At the r2SCAN+rVV10 level, LaHgTc<sub>2</sub>O<sub>8</sub> (P-3m1) shows a sizes of spin moments (with spin-orbit coupling, Tc) of 0.20 μB and a net spin moment (with spin-orbit coupling) of 1.00 μB per formula unit.

According to LAK, Li4OBr2 (I4/mmm) (+1.5% uniaxial strain along [110]) has a volume of 15.5 Å³/atom.